First-principles data

crystal	space group	system	method	remark	result
CuMnP2Se6	C2	-	HSE06	-	calculated least direct gap 0.37 eV
Mg₄Pd₅Au(101)	P4/mmm, No. 123	t_film = 12.6 Å	SG4	-	density of states within about 0.2 eV of the Fermi level 0.321 states/eV per atom
Mg₃ZnSe₄	P4̄3m, No. 215	-	HSE06	-	electronic permittivity 4.64; refractive index 2.16; birefringence 0.000; reflectance below the gap 0.134; electronic polarisability 26.3 Å³ per formula unit
NiSi(BO₃)₂	R3̄, No. 148	-	r2SCAN+U	-	energy above hull 47 meV/atom; density 4.20 g/cm³
MgMnAsO₆	P3̄1c, No. 163	for T = 300 K	r2SCAN+U	-	median free path (heat carriers) 24 nm; median speed (heat carriers) 3.7 km/s; median lifetime (heat carriers) 5.8 ps
LuNbO₄	P2/c, No. 13	-	r2SCAN	-	energy above hull 0.0 meV/atom; cohesive energy 7.11 eV/atom; density 7.80 g/cm³
MgHgCu₈P₄	C2/m, No. 12	-	PBEsol	doubtful: the cell and its end members may not have kept one structure	energy of mixing from MgCu4P2 and HgCu4P2 in the R-3m structure 25.59 meV/atom
Mn2Co2Ni3	Cmmm	-	BEEF-vdW	not the ground state	density of states within about 0.2 eV of the Fermi level 0.880 states/eV per atom; spin polarisation near the Fermi level -23.63 %; largest spin moment on one atom 3.174 μB